Simulation summary

[PET-OMat-S (machine-learned potential)] ordered Hf0.5Zr0.5O2 (space group I-4m2): unit cell volume = 172.4 Å³, number of atoms in the cell = 12
[HSE06 hybrid DFT] orthorhombic NiFe2O4 (nickel ferrite) (space group I2_12_12_1): unit cell volume (Z = 8) = 583.0 Å³, volume per atom = 10.41 Å³
[GGA-PBE] fluorite calcium fluoride: unit cell volume (12 atoms) = 166.8 Å³
[PBE+D3] hexagonal HgGaSeTe (space group P-6m2): unit cell volume = 253.6 Å³, number of atoms in the cell = 8